Simulation summary

r2SCAN predicts that interstitial Be in Ni5Ge3 in C2/c has a change of the cell's net moment with one Be atom added of 0.00 μB.